First-principles data

r2SCAN+rVV10 gives Cl2Mo5O14 in Cm a unit cell volume of 1223 Å³, a number of atoms in the cell of 84 and a volume per atom of 14.56 Å³.
GFN1-xTB (tight binding) gives ordered Ga0.6Al0.4P0.6As0.4 in R3m a unit cell volume (hexagonal axes, 30 atoms) of 671.3 Å³.
rev-vdW-DF2 gives SSe3W2 in P3m1 a unit cell volume of 119.5 Å³ and a number of formula units Z of 1.
optB88-vdW predicts that CNNb2 in P3m1 has a unit cell volume of 55.78 Å³ and a number of formula units Z of 1.
DFT-r2SCAN predicts that HfScSn4 in Amm2 has a unit cell volume of 277.0 Å³ and a number of formula units Z of 2.
r2SCAN+rVV10 gives Mn5Mo2 in I4/mmm (remark: doubtful) a unit cell volume of 200.7 Å³ and a number of atoms in the cell of 14.
DFT-PBEsol predicts that Al5Re2TaTi in Cm has a unit cell volume (18 atoms) of 271.4 Å³.
DFT-r2SCAN gives InN5Sc3Y in I4mm a unit cell volume of 247.4 Å³ and a number of formula units Z of 2.
DFT-r2SCAN gives AuInSSe in I2_12_12_1 (remark: doubtful: this method may have relaxed the cell to another structure than the given one) a unit cell volume of 416.3 Å³ and a number of formula units Z of 4.
r2SCAN+rVV10 gives MgO6Pb2W in Cm a unit cell volume (Z = 2) of 267.6 Å³.
DFT-PBEsol gives KNa2Sb in Fm-3m a unit cell volume (16 atoms) of 454.0 Å³ and a volume per atom of 28.37 Å³.
DFT-HSE06 predicts that AgPdSi2Zn in C2 has a unit cell volume of 169.5 Å³ and a number of atoms in the cell of 10.
PET-OMat-S (machine-learned potential) predicts that Be12Ta in I4/mmm has a unit cell volume (Z = 2) of 224.7 Å³.
r2SCAN+D3(BJ)+SOC predicts that AlBP2 in Pmn21 has a unit cell volume (Z = 2) of 124.4 Å³.
r2SCAN+rVV10 gives TlTaN2 in R-3m a unit cell volume (hexagonal axes, 12 atoms) of 172.3 Å³ and a volume per atom of 14.36 Å³.
DFT-PBEsol predicts that CrGa4 in Im-3m has a unit cell volume of 174.8 Å³ and a number of formula units Z of 2.
r2SCAN+rVV10 gives ZnInBrCl2 in P21/m a unit cell volume of 272.3 Å³ and a number of formula units Z of 2.
DFT-r2SCAN predicts that Rh4TcO8 in R-3m has a unit cell volume (hexagonal axes) of 458.2 Å³ and a number of atoms in the cell of 39.
PBE+D3(BJ) gives δ-GaSe a unit cell volume of 392.1 Å³ and a number of atoms in the cell of 16.
PET-OMAD-S (machine-learned potential) gives ordered Zn0.5Cd0.5S0.5Se0.375Te0.125 in Pm a unit cell volume (16 atoms) of 385.8 Å³ and a volume per atom of 24.11 Å³.
DFT-PBEsol gives Br3Ca3P in Pm-3m a unit cell volume of 195.5 Å³ and a number of atoms in the cell of 7.
MACE-MPA-0+D3(BJ) (machine-learned potential) predicts that S3SnZn in R-3 has a unit cell volume (hexagonal axes, 30 atoms) of 634.9 Å³.
DFT-r2SCAN gives Co2InGe in Fm-3m a unit cell volume of 216.6 Å³ and a number of atoms in the cell of 16.
DFT-r2SCAN predicts that NaDy3S4 in Pm-3m has a unit cell volume of 167.9 Å³ and a number of formula units Z of 1.